First-principles data

According to r2SCAN+rVV10 with HSE06 band edges, trigonal Si₃N₄ (101̄0)/RuSb₂ (110) has a hole barrier from the film into the substrate of -1.28 eV and an electron barrier from the substrate into the film of 4.34 eV. According to PBEsol, the (110) surface of NiZnSb (F-43m) (no spin) has a work function φ of 4.67 eV. According to r2SCAN, monoclinic Ra₂Cu₂NpS₅ (#12) has an average electron effective mass of 7.80 m₀. At the r2SCAN level, rhombohedral AlP₃ (#166) shows a percentage of solar radiation absorbed by an opaque slab of 55 %, a fraction of daylight transmitted by a 10-nm-thick film of 22 %, a spectral width of the hyperbolic regime of 0.00 eV and an average interband dielectric loss factor ε″ over the 800–2500 nm band of 0.81. According to r2SCAN, tetragonal SrNi₄Zn₈ (#139) has a density of states at the Fermi energy of 0.46 per eV per atom. According to PBEsol+D3(BJ), tetragonal AlGaTeSe₄ (#82) has a mean atomic volume of 23.8 Å³/atom. According to r2SCAN, orthorhombic Sc₄PtC₂ (#63) has a μ_0M of 0.15 T and a spin polarization at E_F of 53 %. According to r2SCAN+rVV10, orthorhombic ruthenium(III) bromide (#59) has an elastic stiffness constant C44 of 10.5 GPa, an elastic stiffness constant C55 of 4.3 GPa and an elastic stiffness constant C66 of 4.5 GPa. At the r2SCAN level, the 99Ru Mössbauer spectrum of cubic NiRuCuGe (#216) shows a Ru IS vs. Ru metal of -0.52 mm/s and a Ru quadrupole interaction eQV_zz of 0.00 mm/s. At the r2SCAN with HSE06 band edges level, an Al dopant on a Si site (AlSi) in orthorhombic barium orthosilicate (#62) (remark: further charges may be stable) shows a free-to-bound emission linewidth at room temperature (electron capture in charge state 0) of 0.57 eV. At the r2SCAN + spin-orbit coupling level, beta-palladium(II) chloride shows a spin-splitting energy ΔE (VB) of 0.00 meV, a coefficient α of the SOC-induced valence-band spin splitting of 0.00 eV Å, a conduction-band spin splitting of 0.00 meV and a spin-splitting strength α in the conduction band of 0.00 eV Å. According to HSE06, triclinic C₂₀H₂₃N₃O₆S₂ (#1) has a computed lowest direct bandgap of 1.60 eV and a bandgap calculated with spin–orbit coupling (SOC) of 1.50 eV. At the r2SCAN+U level, cubic V₄SiSe₄S₄ (#216) (remark: without LO-TO splitting) shows a highest Γ-point phonon frequency of 418 1/cm. At the PBEsol level, cubic HfCo₃ (#221) shows a density of 11.98 g/cm3, an average nearest-neighbor distance of 2.592 angstrom, a unit-cell edge length a of 3.665 angstrom and an avg. NN distance at the Hf site (12 neighbors) of 2.592 angstrom. According to LDA, cubic Zr₆CdIn (#200) (superlattice with a 1 + 1 repeat) (remark: doubtful: the average over energy may be far from the value at the Fermi level itself, and can even change the other way) has a DOS within ~0.4 eV of E_F of 0.985 states/eV per atom. According to r2SCAN+rVV10, Mo (110) bonded to LaAlO₃ (101̄4) (remark: this method failed a lab check: a work of adhesion's change between two substrates) has an interface separation energy of 1.89 J/m², an adhesion work (no more than twice the surface energy of the metal) of 1.89 J/m² and a contact angle θ of 116 degrees.